At the rMS-RPBEl level, Cs₄BaSrCd₂As₄ in I4̄2m shows a volume of the unit cell (24 atoms) of 947.5 Å³.